DFT results

Crystal, Space group, Case, Method, Remark, Result, observed
Sn₃CoV₁₂, "Pmmm, no. 47", -, DFT (r2SCAN), -, heat of formation -0.09 eV atom⁻¹, -
Sn₃PdRh₂Y₃, "P-62m, no. 189", -, DFT (r2SCAN), -, DOS at the Fermi level 0.39 per eV per atom, -
GaTa₂C MAX phase, -, (0001) in-plane biaxial strain of +2%, hybrid DFT (HSE06), -, computed bandgap 0.00 eV, -
KNaGeO3, Pna21, -, DFT (r2SCAN), -, computed E_g of the non-polar reference phase 3.92 eV, -
trigonal SnS₂(0001)/cubic ScPtSb(110), -, -, r²SCAN+rVV10, -, work of separation 0.903 J/m²; minimum interfacial distance 2.41 Å; interface dipole potential step ΔV 1.29 eV, -
SnMgS₃, "R-3, no. 148", -, r²SCAN+D3(BJ), -, hole conductivity effective mass (directional harmonic mean) 0.811 m_0, -
caesium telluride, "Pnma, no. 62", -, r²SCAN+rVV10, -, "a-axis hole mass m_h,a 0.98 m_0; hole effective mass along [010] 2.6 m_0; c-axis hole effective mass 2.6 m_0", -
TaSi₅C₆, "P3m1, no. 156", -, PET-OMAD-S (machine-learned potential), -, lowest optical phonon frequency at Γ (imaginary shown as negative) 58.09 cm-1, -
ZrIr, Pm-3m, -, revPBE+D3, -, lattice constant a 3.256 Å, a = 3.318 Å (B2)
AgRu₂P₄O₁₄, "P-1, no. 2", -, DFT (r2SCAN), -, net magnetic moment μ 0.14 μB per atom, -
Ru₃TiBa₄O₁₂, "R-3m, no. 166", -, DFT (r2SCAN), "doubtful: the average over energy may be far from the value at the Fermi level itself, and can even change the other way", density of states N(E) averaged over approximately E_F ± 0.4 eV 0.296 states/eV per atom; spin polarization near the Fermi level -51.69 %, -
orthorhombic NGO, -, -, "PBEsol, harmonic, on the crystal relaxed again in that", -, highest zone-centre mode frequency (LO/TO splitting included) 668 cm-1, -
Gd₃ONSe₂, "C2/m, no. 12", "(100) facet, Se termination above Gd, from the bulk band edges", hybrid DFT (HSE06), -, surface electron affinity 4.13 eV, -
Y4Mg3Pd, P4/mmm, -, DFT (r2SCAN), -, cell volume per atom 25.9 A^3/atom, -
DyCsS₂, "R-3m, no. 166", -, r²SCAN+rVV10, -, "number of electrons in occupied 5p states per Cs atom 5.9; cesium 5p band centre (filled states only, valence band top at zero) -8.01 eV; number of electrons in occupied 5d states per Dy atom 1.8; number of electrons in occupied 3p states per S atom 4.9; sulfur 3p band centre (filled states only, valence band top at zero) -1.40 eV", -
ordered Mg₁.₅Zn₀.₅VO₄, "R-3m, no. 166", "ε_[0001] = -1.2%, uniaxial", hybrid DFT (HSE06), -, computed bandgap 0.00 eV, -
CoLa₃C₄, "C2/m, no. 12", -, DFT (r2SCAN), -, Bader volume averaged over La sites 21.8 Å^3; Bader volume averaged over Co sites 15.9 Å^3; Bader volume averaged over C sites 13.7 Å^3, -
TlSbO₂, "C2/c, no. 15", -, r²SCAN+rVV10, -, m*_e (∥ layers) 0.33 m_0; electron effective mass m_n* (density of states) 0.38 m_0; 300 K effective density of conduction-band states N_C 6e+18 cm^-3; energy separation to the next conduction band 0.34 eV; valence-band hole effective mass 1.1 m_0; m_h* (∥ layers) 1.3 m_0, -
LiTiPdIn, F-43m, -, SevenNet-l3i5 (machine-learned potential), -, lowest optical phonon frequency at Γ (imaginary shown as negative) 153.2 cm-1, -
nickel dichloride, "P2₁/c, no. 14", with the lattice vectors of PdCl₂, optPBE-vdW, doubtful: the gap is so narrow that the bands may be crossed or inverted, computed E_g (direct) 0.188 eV, unstrained NiCl2 (R-3m): band gap = 4.7 eV
SnGaIr₂Sr, "P4/nmm, no. 129", -, DFT (r2SCAN), -, width of the photon-energy range with hyperbolic dispersion 0.00 eV; average interband ε₂ between 800 and 2500 nm 34, -
InTeBr, "P2₁/c, no. 14", hole transport, HSE06 + spin-orbit coupling, -, thermopower S with 1e+18 carriers/cm³ at room temperature 452 uV/K; thermopower S with 1e+19 carriers/cm³ at room temperature 260 uV/K; thermopower S with 1e+20 carriers/cm³ at room temperature 104 uV/K; thermopower S with 1e+21 carriers/cm³ at room temperature 36 uV/K, -
"glassy SiH (atomic ratio Si:H = 72:28, density 2.238 g/cm³)", -, -, DFT (r2SCAN), a learned potential made the glass, ε(0) 14.243, -
SnYGe, "Cmcm, no. 63", -, DFT (r2SCAN), -, σ_abs/V for a small spherical nanoparticle in water at λ = 400–700 nm 15 μm²/μm³; σ_abs/V for a small spherical nanoparticle in water at λ = 700–1350 nm 5.7 μm²/μm³, -